Calculated properties

Zr<sub>3</sub>Ni<sub>8</sub>Zn (R3m, rhombohedral) / DFT-r2SCAN / real permittivity ε′ at 633 nm -6.6 / imaginary part of the relative permittivity at 633 nm 24
Ag<sub>2</sub>GeTe<sub>3</sub> (Cmc2<sub>1</sub>, orthorhombic) / r2SCAN and r2SCAN+rVV10 / highest infrared-active longitudinal optical mode frequency 240 cm⁻¹
Cd<sub>4</sub>HgS<sub>2</sub>Se<sub>3</sub> (Cm, monoclinic) / Stillinger-Weber (force field) / Voigt–Reuss–Hill shear modulus 31.65 GPa / E<sub>Hill</sub> 80.08 GPa / highest Gamma-point phonon wavenumber of the calculated cell 362.9 cm⁻¹ / ΔH<sub>mix</sub> relative to Cd<sub>5</sub>S<sub>2</sub>Se<sub>3</sub> (Cm) and Hg<sub>5</sub>S<sub>2</sub>Se<sub>3</sub> (Cm) -0.761 meV per atom / Poisson's ratio (Voigt–Reuss–Hill average) 0.265 / aggregate compressional wave velocity V<sub>P</sub> 4.083 km/s
HfTa<sub>4</sub>Fe<sub>5</sub> (P4/mmm, tetragonal) / DFT-r2SCAN / interband contribution to ε<sub>2</sub> at 0.5 eV 38 / interband contribution to ε<sub>2</sub> at 0.75 eV 20 / interband contribution to ε<sub>2</sub> at 1 eV 21 / interband contribution to ε<sub>2</sub> at 1.25 eV 24 / interband contribution to ε<sub>2</sub> at 1.5 eV 25 / interband contribution to ε<sub>2</sub> at 2 eV 25